DFT-HSE06 predicts that Rb2Te2Se3 (#12) has a calculated band gap including spin-orbit coupling of 0.00 eV.
optB88-vdW gives a Pb dopant on an In site (next to 2 Ir) in SrIrIn4 (#51) (substitution level 1/16) a mean density of states in a window of roughly ±0.4 eV centred on E_F of 0.273 states/eV per atom.